First-principles data

Crystal  Symmetry  Theory  Remark  Result
CuNiCoTi  Pmmm  r²SCAN  metallic, and in good metals electrons carry most of the heat  B/G ratio 2.07; longitudinal acoustic velocity 6.39 km s⁻¹; transverse acoustic velocity 3.46 km s⁻¹; mean sound velocity vm 3.87 km s⁻¹; characteristic Debye temperature Θ 509 K; minimum lattice thermal conductivity 1.4 W/m-K
Co2YSiB  I4mm  r²SCAN  -  Vzz at the Si nucleus 2.22 ×10²¹ V/m²; η of the EFG at Si 0.00; Vzz at the B nucleus 0.96 ×10²¹ V/m²; η of the EFG at B 0.00; absolute value of eQV_zz/h at the boron nucleus 0.938 MHz; highest-frequency B NQR line 0.469 MHz